Computed values

rev-vdW-DF2 gives FeNiSe [P-3m1, No. 164] a formation energy of -0.1 eV/atom.
r2SCAN+U gives Na6MnF12 [P-1] a formation energy of -2.6 eV/atom.
DFT-r2SCAN gives ZnIn5 [P-6m2, No. 187] a formation energy of 0.1 eV/atom.
DFT-r2SCAN gives KBa2P [R-3m, No. 166] a formation energy of -0.8 eV/atom.
DFT-PBEsol predicts that Ca2AgSi [Fm-3m, No. 225] has a formation energy of -0.4 eV/atom.
PET-OMAD-S (machine-learned potential) gives Rb2Na2SeTe [P4mm] a formation energy of -1.0 eV/atom.
rVV10 predicts that δ-YH2 [Fm-3m] has a formation energy of -0.7 eV/atom. Measurements on it find a formation enthalpy of -54 kcal/mol, or -0.781 eV/atom (298.15 K).
DFT (LDA) gives TlAsP2Se6 [P21] (remark: doubtful: it includes the strain energy of another functional's geometry) a formation energy of -0.1 eV/atom.
r2SCAN+rVV10 gives YBi2SbTe6 [Pm, No. 6] a formation energy of -0.6 eV/atom.
DFT-r2SCAN predicts that Ir2Ga [P4/mmm, No. 123] has a formation energy of -0.2 eV/atom.
revPBE+D3 gives orthorhombic ZnAs a formation energy of -0.1 eV/atom.
r2SCAN+rVV10 predicts that Li2SrCeCl8 [P2/m, No. 10] has a formation energy of -2.3 eV/atom.
DFT-r2SCAN gives DyAgSi [P-62m] a formation energy of -0.6 eV/atom.
r2SCAN+rVV10 gives Gd10C4Cl17 [P-1, No. 2] a formation energy of -2.2 eV/atom.
MACE-MPA-0 (machine-learned potential) predicts that Sr2CaB6O12 [R-3, No. 148] has a formation energy of -2.9 eV/atom.
DFT-r2SCAN gives CsKCoH3 [P3m1, No. 156] a formation energy of -0.2 eV/atom.
PET-OMat-S (machine-learned potential) predicts that TiPtNiGa [F-43m, No. 216] has a formation energy of -0.7 eV/atom.
DFT-r2SCAN gives Hf5MnFe4 [P4/mmm] a formation energy of -0.1 eV/atom.
SCAN+rVV10 gives NaLi2AcP2 [P-3m1, No. 164] (remark: doubtful: the cell isn't fully relaxed) a formation energy of -1.1 eV/atom.
DFT-r2SCAN predicts that La2RuCu3Ge4 [P-4m2, No. 115] has a formation energy of -0.5 eV/atom.
DFT-r2SCAN gives Mg4As3 [I-43d] a formation energy of -0.6 eV/atom.
DFT-r2SCAN predicts that BeZn4S3Te2 [R3m, No. 160] has a formation energy of -0.7 eV/atom.
DFT-r2SCAN gives MoNi12Sn3 [P4/mmm, No. 123] a formation energy of -0.1 eV/atom.
PET-OMAD-S (machine-learned potential) gives InCdBiBr6 [P312, No. 149] a formation energy of -0.9 eV/atom.
DFT-r2SCAN predicts that TiTa2Ir [Ama2] has a formation energy of -0.6 eV/atom.
r2SCAN-L predicts that hexagonal Pd2Ge (remark: doubtful: it includes the strain energy of another functional's geometry) has a formation energy of -0.5 eV/atom.
DFT-r2SCAN gives TiPdAs [Pnma, No. 62] a formation energy of -0.8 eV/atom.
DFT-r2SCAN gives Ba3YN3 [P2_1/c, No. 14] a formation energy of -0.9 eV/atom.
r2SCAN+rVV10 predicts that Ba2CeZrS6 [P2_1/c, No. 14] has a formation energy of -2.2 eV/atom.
DFT-PBEsol gives Ca2AgIn [P4/mmm, No. 123] a formation energy of -0.4 eV/atom.
DFT (LDA) gives Al4BSb5 [R3m, No. 160] a formation energy of 0.0 eV/atom.
DFT (LDA) predicts that ZrPtNi2Pd2 [Imm2, No. 44] has a formation energy of -0.5 eV/atom.